First-principles data

With r2SCAN+rVV10, we obtain for Y4SnSbTe2 (P2/m) a resistivity times mean free path along worst axis of 30.8 ×10⁻¹⁶ Ω m². Calculations on Ni2Rh6Pd (C2/m) with r2SCAN meta-GGA yield a resistivity times mean free path along worst axis of 7.76 ×10⁻¹⁶ Ω m² and a spin polarisation of current of -27 %. Calculations on SrPt2In2 (C2/m) with r2SCAN meta-GGA yield a resistivity times mean free path along worst axis of 41.8 ×10⁻¹⁶ Ω m². With r2SCAN meta-GGA, we obtain for La2Ir3GaGe4 (P-4m2) a resistivity times mean free path along worst axis of 33.1 ×10⁻¹⁶ Ω m². With r2SCAN meta-GGA, we obtain for Sr2Au3Ga4Al (P-4m2) a resistivity times mean free path along worst axis of 26.5 ×10⁻¹⁶ Ω m². Calculations on Y5AuSe4 (I4/m) with r2SCAN meta-GGA yield a resistivity times mean free path along worst axis of 78.4 ×10⁻¹⁶ Ω m². Calculations on Mg5RhIr2 (Pbam) with r2SCAN meta-GGA yield a resistivity times mean free path along worst axis of 44.5 ×10⁻¹⁶ Ω m². With r2SCAN meta-GGA, we obtain for CaAg8Zn4 (I4/mmm) a resistivity times mean free path along worst axis of 12.2 ×10⁻¹⁶ Ω m².